Computed values

Calculations on Cr3MnRh4 (I4/mmm) with r2SCAN yield a nearest neighbours (Cr–Rh) of 2.63 Å and a nearest neighbours (Mn–Rh) of 2.66 Å.
With r²SCAN+U+rVV10, we obtain for NaCdMnCl5 (C2/c) a nearest neighbours (Mn–Cl) of 2.35 Å, a nearest neighbours (Cd–Cl) of 2.57 Å and a nearest neighbours (Na–Cl) of 2.77 Å.